crystal; symmetry; case; functional; result
TbGa; Cmcm; (110) surface, ending in Tb over Ga; r2SCAN; outer atoms move out from slab middle (Tb) -0.33 Å
InRhSbO6; P-31c; 121Sb Mössbauer effect; r2SCAN; "isomer shift against InSb (Sb) 7.04 mm/s; quadrupole coupling (Sb) -2.54 mm/s; field gradient Vzz (Sb) 5.80 ×10²¹ V/m²; field gradient's asymmetry (Sb) 0.00"